- MgAuP in P6$_3$/mmc, at 4 GPa: PET-OMat-S (machine-learned potential) volume 17.8 Å³/atom
- Ti$_2$TaS$_5$Se in P3m1, at 1.5 GPa: r²SCAN+D3(BJ) change in volume -3.389 %
- BiMn$_2$O$_2$(PO$_4$) in Pnma, at 300 K: r²SCAN+U median speed (heat carriers) 2.0 km/s
- RbCaInBr$_6$ in P-31c: r²SCAN+rVV10 energy above hull 28 meV/atom, cohesive energy 3.27 eV/atom, density 3.65 g/cm³
- FePd$_6$Cu in P4/mmm: r2SCAN bulk modulus 181 GPa
- L21 Ni$_2$MnGe: r2SCAN absorption of a small sphere in water (400 to 700 nm) 16 μm²/μm³, absorption of a small sphere in water (700 to 1350 nm) 10 μm²/μm³
- ordered NbGa$_{0.5}$Al$_{0.5}$ in P2$_1$/m: r2SCAN interband ε2 (3 eV) 16, interband ε2 (5 eV) 7.2
- Ti$_2$(SO$_4$)$_3$ in P-1, neutral oxygen vacancy defect, site 2i at 0.12 0.89 0.76, O-rich: r²SCAN+U change of net moment 0.0 μB
- Sc$_2$SnSe$_4$ in Cmcm: r2SCAN electrons per atom (filled shells, Sc 3d) 1.6, electrons per atom (filled shells, Sn 5s) 1.9, band centre from the valence band top (filled shells, Sn 5s) -5.77 eV, electrons per atom (filled shells, Sn 5p) 1.6, electrons per atom (filled shells, Se 4p) 4.7, band centre from the valence band top (filled shells, Se 4p) -2.80 eV
- Rb$_2$PdHg$_2$Cl$_8$ in C2/m, +2.25% shear strain between [010] and [001]: r2SCAN (remark: without LO-TO splitting) highest zone-center phonon frequency 342 cm-1
- Ba$_7$Rh$_2$Bi in Cmc2$_1$: r²SCAN+rVV10 (remark: the magnetic order is undecided) net magnetic moment 0.04 μB/atom
- Ba4TeSe3 in I4/mmm: r²SCAN+rVV10 bulk over shear modulus 1.72, longitudinal sound speed 3.67 km/s, transverse sound speed 2.10 km/s, mean sound speed 2.33 km/s, Debye temperature 207 K, minimum lattice thermal conductivity 0.39 W/(m K)
- Ca$_2$BeSi$_2$O$_7$ in P-42$_1$m: r2SCAN highest phonon frequency 1107 cm-1, highest longitudinal phonon frequency at gamma 1107 cm-1, mean phonon frequency 483 cm-1, Debye temperature of the mean phonon frequency 926 K, widest phonon gap 71 cm-1, zero point energy 89.7 meV/atom
- Au$_7$CdInGa$_2$ in C2: BEEF-vdW (remark: doubtful: it relaxed to a cell whose proportions differ from the given one's by over 8%) formation energy -0.11 eV/atom
- SrW$_4$O$_{12}$ in Im-3m, neutral tungsten vacancy defect, 34-atom cell, from the pure elements: OFR2 (remark: doubtful: it includes the strain energy of another functional's geometry) formation energy 12.60 eV
- Al$_4$SnO$_7$ in Pmn2$_1$, (210) slab, AlO$_3$-terminated, with Al beneath: r2SCAN filled surface states above valence top 0.36 eV, empty surface states below conduction bottom 0.32 eV, tensile surface stress averaged over directions 0.3 N/m
- Ba2YCu4O8 in Cmmm: r2SCAN (remark: without LO-TO splitting) highest zone-center phonon frequency 613 cm-1
- Na$_2$PdSe$_2$ in Cmc2$_1$: HSE06 + SOC undoped conductivity over relaxation time (900 K) 0.0011 ×10¹⁸ per Ω m s
- ThPdP$_2$ in I-4m2: r2SCAN calculated band gap with spin-orbit coupling 0.00 eV
- Al$_6$Si$_5$ in R-3c: PBEsol lowest optical phonon at the zone centre (negative if imaginary) 60.03 cm⁻¹
- P-43m Cu3TaS4(100) on Cmc21 SrBi2Ta2O9(100): r²SCAN+rVV10 shortest distance across 2.01 Å
- MnCr$_2$V$_3$(PO$_4$)$_6$ in P1: r²SCAN+U largest spin moment within a sphere 4.07 μB
- HfZrMn4 in P63mc: r2SCAN bulk modulus 88 GPa
- Hf$_3$O$_3$N$_2$ in Cmcm, oxygen vacancy defect, site 8f at 0 0.04 0.12: r²SCAN with HSE06 band edges (remark: further charges may be stable) emission width at 300 K (electron capture at charge +2) 0.59 eV